DFT results

With DFT-HSE06, we obtain for Sc_Hf–H_i in ordered Hf0.5Zr0.5O2 (Pc) (ordered alloy structure) a donor level (+1/0) above Ev of 0.53 eV, a donor ionization energy (+1/0) of 5.05 eV, a transition level (0/−2) above Ev of 4.22 eV and a transition level (0/−2) below Ec of 1.37 eV.
With DFT-HSE06, we obtain for a Ho dopant on a Pb site in pre-perovskite TiPbO₃ (I4/m) (remark: further charges may be stable; 4f levels left out) a donor level (+1/0) above Ev of 3.40 eV and a donor ionization energy (+1/0) of 0.11 eV.
Calculations on the point defect V_S in Cd4Te2SeS (I-42m) with DFT-HSE06 (remark: further charges may be stable) yield a transition level (+2/0) above Ev of 1.03 eV and a transition level (+2/0) below Ec of 0.35 eV.
With DFT-HSE06, we obtain for B_Ga–B_Ga in wurtzite gallium nitride a donor level (+1/0) above Ev of 0.91 eV and a donor ionization energy (+1/0) of 2.29 eV.
Calculations on the point defect H_i in Ti2PtBa4O10 (Cmce) with r2SCAN with HSE06 band edges yield a donor level (+1/0) above Ev of 2.60 eV and a donor ionization energy (+1/0) of 1.10 eV.
With r2SCAN with HSE06 band edges, we obtain for the point defect Mg_Lu in monoclinic fergusonite lutetium niobate a triple donor level (+3/+2) above Ev of 0.37 eV and a triple donor level (+3/+2) below Ec of 4.86 eV.
Calculations on the point defect Si_Cu in HgCu2SiS4 (Pmn2_1) with r2SCAN with HSE06 band edges (remark: further charges may be stable) yield a transition level (+3/+1) above Ev of 0.56 eV and a transition level (+3/+1) below Ec of 1.08 eV.
With DFT-HSE06, we obtain for the point defect V_Sc in MoSc6O12 (R-3) a triple donor level (+3/+2) above Ev of 0.97 eV, a triple donor level (+3/+2) below Ec of 2.83 eV, a double donor level (+2/+1) above Ev of 1.41 eV, a double donor level (+2/+1) below Ec of 2.39 eV, a donor level (+1/0) above Ev of 1.66 eV and a donor ionization energy (+1/0) of 2.14 eV.
With r2SCAN with HSE06 band edges, we obtain for Ta on Li's site in LiTa3O8 (C2/c) (remark: further charges may be stable) a transition level (+4/+3) above Ev of 4.00 eV, a transition level (+4/+3) below Ec of 0.94 eV, a triple donor level (+3/+2) above Ev of 4.05 eV and a triple donor level (+3/+2) below Ec of 0.89 eV.
Calculations on the point defect W_Ta in TaScSr2O6 (P2_1/c) with DFT-HSE06 yield a donor level (+1/0) above Ev of 3.79 eV, a donor ionization energy (+1/0) of 1.30 eV, an acceptor ionization energy (0/−1) of 4.30 eV, an acceptor level (0/−1) below Ec of 0.80 eV, a double acceptor level (−1/−2) above Ev of 4.85 eV and a double acceptor level (−1/−2) below Ec of 0.24 eV.
With r2SCAN with HSE06 band edges, we obtain for Zr on Y's site in YSc3Se6 (P21/m) a donor level (+1/0) above Ev of 1.09 eV and a donor ionization energy (+1/0) of 0.08 eV.
With r2SCAN+rVV10 with HSE06 band edges, we obtain for Zn vacancy in CdZn4Te4S (Imm2) (site 4d at 0 0.2 0.05) (remark: further charges may be stable) a transition level (+2/0) above Ev of 0.03 eV, a transition level (+2/0) below Ec of 1.98 eV, an acceptor ionization energy (0/−1) of 0.20 eV, an acceptor level (0/−1) below Ec of 1.81 eV, a double acceptor level (−1/−2) above Ev of 0.50 eV and a double acceptor level (−1/−2) below Ec of 1.51 eV.
Calculations on interstitial O in V2O5 (Cc) with DD-RSH-CAM yield a triple donor level (+3/+2) above Ev of 1.22 eV, a triple donor level (+3/+2) below Ec of 3.00 eV, a transition level (+2/0) above Ev of 2.93 eV, a transition level (+2/0) below Ec of 1.29 eV, a transition level (0/−2) above Ev of 3.13 eV and a transition level (0/−2) below Ec of 1.08 eV.
Calculations on F on O's site in amorphous Hf2Si2O5N2 (mean over sites) with DFT-HSE06 (remark: this method failed its lab check in oxides; a learned potential made the glass) yield an acceptor ionization energy (0/−1) of 3.37 eV, an acceptor level (0/−1) below Ec of 1.01 eV, a transition level (+1/−1) above Ev of 3.54 eV and a transition level (+1/−1) below Ec of 0.85 eV.
Calculations on the point defect H_i in double perovskite InBa2SbO6 with DFT-HSE06 yield a donor level (+1/0) above Ev of 2.62 eV and a donor ionization energy (+1/0) of 0.00 eV.
With DFT-HSE06, we obtain for interstitial Fe in Pb2ZrTiO6 (R3m) (remark: further charges may be stable) a donor level (+1/0) above Ev of 3.19 eV and a donor ionization energy (+1/0) of 0.71 eV.